1. K$_4$ReO$_5$ (space group I4): DFT (r2SCAN) average K Bader charge 0.83 e, average Re Bader charge 2.66 e, average O Bader charge -1.20 e
2. CaAu$_8$Ga$_4$ (space group I4/mmm): DFT (r2SCAN) average Ca Bader charge 1.48 e, average Au Bader charge -0.50 e, average Ga Bader charge 0.63 e
3. CsNb3SBr7 (space group P21/c): r2SCAN+rVV10 average Cs Bader charge 0.85 e, average Nb Bader charge 1.45 e, average S Bader charge -1.09 e, average Br Bader charge -0.59 e
4. NiPd$_4$ (space group I4/mmm): DFT (r2SCAN) average Ni Bader charge 0.35 e, average Pd Bader charge -0.09 e
5. C$_8$H$_{12}$IN$_3$ (space group P$\bar{1}$): r2SCAN+rVV10 average C Bader charge 0.45 e, average H Bader charge 0.10 e, average N Bader charge -1.34 e, average I Bader charge -0.75 e
6. BaTeS$_3$ (space group Pna2$_1$): r2SCAN+rVV10 average Ba Bader charge 1.54 e, average Te Bader charge 1.22 e, average S Bader charge -0.92 e
7. AlTaVO$_6$ (space group P4$_2$nm): r2SCAN+U average Al Bader charge 2.60 e, average Ta Bader charge 3.06 e, average V Bader charge 2.26 e, average O Bader charge -1.32 e
8. ZrCoPtZn (space group F$\bar{4}$3m): DFT (r2SCAN) average Zr Bader charge 1.69 e, average Co Bader charge -0.28 e, average Pt Bader charge -1.64 e, average Zn Bader charge 0.22 e
9. Mg$_3$HfZr$_3$ (space group P6$_3$/m): DFT (r2SCAN) average Mg Bader charge 1.19 e, average Hf Bader charge -1.16 e, average Zr Bader charge -0.79 e
10. YRh$_7$ (space group Fm$\bar{3}$m): DFT (r2SCAN) average Y Bader charge 1.62 e, average Rh Bader charge -0.23 e
11. sodium uranium selenide Na7USe6 (space group R3): r2SCAN+rVV10 average Na Bader charge 0.84 e, average U Bader charge 2.03 e, average Se Bader charge -1.32 e
12. Mn$_2$TaSe$_6$ (space group C2/m): r2SCAN+rVV10 average Mn Bader charge 1.16 e, average Ta Bader charge 1.87 e, average Se Bader charge -0.70 e
13. Hf5Rh4Pd (space group P4/mmm): DFT (r2SCAN) average Hf Bader charge 1.61 e, average Rh Bader charge -1.63 e, average Pd Bader charge -1.51 e
14. TlBa$_2$AcO$_5$ (space group Cmc2$_1$): DFT (r2SCAN) average Tl Bader charge 1.39 e, average Ba Bader charge 1.54 e, average Ac Bader charge 2.19 e, average O Bader charge -1.33 e
15. CsCaPuBr$_6$ (space group P$\bar{3}$1c): r2SCAN+U average Cs Bader charge 0.89 e, average Ca Bader charge 1.57 e, average Pu Bader charge 1.96 e, average Br Bader charge -0.74 e
16. MgAg4Al2 (space group R-3m): DFT (r2SCAN) average Mg Bader charge 1.60 e, average Ag Bader charge -0.92 e, average Al Bader charge 1.03 e
17. Ca2Bi (space group I4/mmm): r2SCAN+rVV10 average Ca Bader charge 1.28 e, average Bi Bader charge -2.13 e
18. Ca(PF$_6$)$_2$ (space group P$\bar{4}$m2): r2SCAN+rVV10 average Ca Bader charge 1.75 e, average P Bader charge 3.99 e, average F Bader charge -0.81 e
19. MnPd$_6$Zn$_3$ (space group P2$_1$/m): DFT (r2SCAN) average Mn Bader charge 0.89 e, average Pd Bader charge -0.40 e, average Zn Bader charge 0.50 e
20. CsMo$_6$Se$_7$ (space group R$\bar{3}$): DFT (r2SCAN) average Cs Bader charge 0.84 e, average Mo Bader charge 0.77 e, average Se Bader charge -0.78 e
21. AuCdSb (space group F$\bar{4}$3m): DFT (r2SCAN) average Au Bader charge -0.74 e, average Cd Bader charge 0.58 e, average Sb Bader charge 0.16 e
22. lithium cadmium manganese fluoride Li2CdMnF6 (space group R3): r2SCAN+U average Li Bader charge 0.92 e, average Cd Bader charge 1.50 e, average Mn Bader charge 1.65 e, average F Bader charge -0.83 e
23. Sc$_{12}$MoC$_7$ (space group R$\bar{3}$): DFT (r2SCAN) average Mo Bader charge 1.40 e, average C Bader charge -2.18 e
24. Sr$_2$DyRuO$_6$ (space group P2$_1$/c): DFT (r2SCAN) average Sr Bader charge 1.62 e, average Dy Bader charge 2.14 e, average Ru Bader charge 2.15 e, average O Bader charge -1.26 e
25. Cu$_2$Ga (space group P$\bar{6}$2m): DFT (r2SCAN) average Cu Bader charge -0.06 e, average Ga Bader charge 0.12 e
26. La$_2$Ni$_3$Ga$_5$ (space group Ibam): DFT (r2SCAN) average La Bader charge 1.46 e, average Ni Bader charge -0.58 e, average Ga Bader charge -0.24 e
27. Sc11Ru4 (space group Fm-3m): DFT (r2SCAN) average Sc Bader charge 1.27 e, average Ru Bader charge -3.50 e
28. NiPdGe (space group P-62m): DFT (r2SCAN) average Ni Bader charge -0.01 e, average Pd Bader charge -0.23 e, average Ge Bader charge 0.24 e
29. KScGe$_2$O$_6$ (space group C2/c): DFT (r2SCAN) average K Bader charge 0.85 e, average Sc Bader charge 2.15 e, average Ge Bader charge 2.49 e, average O Bader charge -1.33 e
30. VCrB (space group Cmcm): DFT (r2SCAN) average V Bader charge 1.04 e, average Cr Bader charge 0.00 e, average B Bader charge -1.04 e
31. Ca$_5$YAg$_6$ (space group Cmmm): DFT (r2SCAN) average Ca Bader charge 1.33 e, average Y Bader charge 1.57 e, average Ag Bader charge -1.37 e
32. MnSc2HfS6 (space group R3): DFT (r2SCAN) average Mn Bader charge 1.31 e, average Sc Bader charge 1.89 e, average Hf Bader charge 2.26 e, average S Bader charge -1.23 e